Nb2O2(SO4)3 (Pna21), Ti on Nb's site, site 4a at 0.12 0.62 0.05 by HSE06 hybrid DFT (remark: further charges may be stable) => transition level above valence band (+2/+1) 1.27 eV, transition level below conduction band (+2/+1) 3.47 eV, transition level above valence band (+1/-1) 1.43 eV, transition level below conduction band (+1/-1) 3.31 eV
cubic Ba3CaNi (Pm-3m, cubic) by r2SCAN meta-GGA => plasma frequency 2.65 eV, rms Fermi velocity 4.45 ×10⁵ m/s, resistivity times mean free path 31.8 ×10⁻¹⁶ Ω m²
PtAu5 (C2/m), at 8 GPa by HSE06 hybrid DFT => volume 16.4 Å³/atom
GdSb(100) [Fm-3m]/Cu(100) [Fm-3m] interface, coincidence cell 4 by r2SCAN+rVV10 => work of separation 1.89 J/m², shortest distance across 2.56 Å, contact potential -0.522 eV
C5H5NS (P21/c) by r2SCAN+rVV10 => electron mass (along c) 1.6 m_e, electron mass (along b) 3.4 m_e, electron mass (along a) 21 m_e
Pt2PdSn (P4/mmm) by r2SCAN meta-GGA => interband ε2 (3 eV) 16, interband ε2 (5 eV) 7.1
I4/mmm K2MgH4(001) on Pnnm Bi2O2S(011) by r2SCAN+rVV10 with HSE06 band edges => valence offset (film less substrate) -0.213 eV, conduction offset (film less substrate) 3.05 eV
orthorhombic Ti5Zn6In (Immm, orthorhombic) by r2SCAN meta-GGA => resistivity times mean free path along worst axis 66.9 ×10⁻¹⁶ Ω m²
rock-salt MgS (Fm-3m), Se on S's site by the study of a defect (r2SCAN, against HSE06's band edges, with one trapped carrier's self-interaction removed) => defect's formation energy in mid-gap, under the growth that favours it 0.13 eV
orthorhombic Li4Ba3As4 (Immm, orthorhombic) by r2SCAN meta-GGA => electron density of states mass 1.4 m_e, effective density of conduction states at 300 K 4.2e+19 per cm³, distance to the next conduction band 1.00 eV, hole mass 0.43 m_e, hole density of states mass 0.67 m_e, effective density of valence states at 300 K 1.4e+19 per cm³
tetragonal CsAcTa2O7 (P4/mmm, tetragonal) by HSE06 hybrid DFT => theoretical band gap 3.93 eV
orthorhombic RbMgAuTe2 (Cmme, orthorhombic) by r2SCAN meta-GGA => lattice constant a 6.821 Å, lattice constant b 15.28 Å, lattice constant c 6.639 Å, density 5.393 g/cm³, mean distance to the nearest neighbour 2.893 Å